Simulation summary

Calculations on SrTa4O8 [R3m, rhombohedral] with r²SCAN yield a LSPR quality factor −ε′/ε″ (λ = 555 nm) of 0.23, a power reflection coefficient at 555 nm of 41 % and an absolute reflectance anisotropy between polarizations at 555 nm of 43 points.